DFT results

Q: What does DD-RSH-CAM give for a vacant Se site ($\mathrm{Va_{Se}}$) in Mg$_2$OSe (Pmmn)?
A: The transition level above valence band (+2/+1) is 2.18 eV, the transition level below conduction band (+2/+1) is 2.10 eV, the transition level above valence band (+1/0) is 2.72 eV, the transition level below conduction band (+1/0) is 1.56 eV, the transition level above valence band (0/-2) is 3.85 eV and the transition level below conduction band (0/-2) is 0.43 eV.

Task: estimate the DFT (r2SCAN) result for CaLa2Ni9 (R3m).
Answer: plasma frequency 2.41 eV, rms Fermi velocity 2.31 ×10⁵ m/s, resistivity times mean free path 20.8 ×10⁻¹⁶ Ω m², lowest plasma frequency 2.12 eV, highest plasma frequency 2.55 eV and resistivity times mean free path along best axis 19.1 ×10⁻¹⁶ Ω m²

Task: estimate the DFT (r2SCAN) result for ZnSn3(P2O7)2 (P21/c).
Answer: volume 13.8 Å³ per atom

Task: estimate the DFT (r2SCAN) result for PtScGe (Pnma).
Answer: electrons per atom (filled shells, Ge 4p) 3.2 and band centre from the Fermi level (filled shells, Ge 4p) -3.73 eV

Q: What does DFT (LDA) give for La$_3$P$_2$Se (C2/m)?
A: The volume is 26.6 Å³ per atom.

Q: What does DFT (r2SCAN) give for Pt$_2$Ni$_5$Fe$_2$ (C2/m)?
A: The sizes of spin moments (with spin-orbit coupling, Fe) is 3.12 μB, the sizes of spin moments (with spin-orbit coupling, Ni) is 0.82 μB, the sizes of spin moments (with spin-orbit coupling, Pt) is 0.30 μB and the net spin moment (with spin-orbit coupling) is 10.35 μB per formula unit.

Q: What does DFT (r2SCAN) give for Pt2Si on InP(001)?
A: The interface energy is 0.84 J/m².

Q: What does r2SCAN+U give for MoCrSr$_2$O$_6$ (C2/m)?
A: The vibrational free energy (50 K) is 61 meV/atom, the vibrational free energy (100 K) is 60 meV/atom, the vibrational free energy (200 K) is 50 meV/atom, the vibrational free energy (298 K) is 32 meV/atom, the vibrational free energy (600 K) is -61 meV/atom and the vibrational free energy (1000 K) is -239 meV/atom.